Computed values

ZnGaPO [Pna2₁]
functional: r²SCAN+rVV10
volume of the unit cell: 245.9 Å³
number of atoms in the cell: 16

Zr2ZnGa9 [P4/mmm]
functional: DFT (r2SCAN)
volume of the unit cell (12 atoms): 205.1 Å³

Sr₄Sb₂O [I4mm]
functional: HSEsol
volume of the unit cell (Z = 2): 416.8 Å³

NaNbO3 [R3c]
functional: RPBE
volume of the unit cell (hexagonal axes): 383.1 Å³
number of formula units Z: 6

Hg₄CdSe₂Te₃ [Imm2]
functional: Stillinger-Weber (force field)
volume of the unit cell (20 atoms): 627.6 Å³
volume per atom: 31.38 Å³

Au₄Pb₄BiSb₃ [P-43m]
functional: AM05
volume of the unit cell (12 atoms): 322.6 Å³
volume per atom: 26.88 Å³

Hf₂NbRh₆Zn₃ [Immm]
functional: HSEsol
volume of the unit cell: 349.1 Å³
number of formula units Z: 2

Ta₂V₃Ni [R-3m]
functional: r²SCAN+rVV10
volume of the unit cell (hexagonal axes, Z = 3): 256.2 Å³